DFT results

DFT-HSE06 predicts that a (001)-oriented surface of monoclinic Cu2 Ga2 S3 Te1 (C2) (top layer S, then Ga, from the bulk band edges) has a surface EA of 4.2 eV.

DFT-r2SCAN gives V2CoB2 (P4/mbm) a vanadium electric field gradient (Vzz) of 1.67 ×10²¹ V/m², a ηQ(V) of 0.95, an abs(CQ) for V of 2.10 MHz, a highest pure quadrupole resonance frequency of vanadium of 0.407 MHz, a cobalt electric field gradient (Vzz) of 1.96 ×10²¹ V/m² and a ηQ(Co) of 0.00.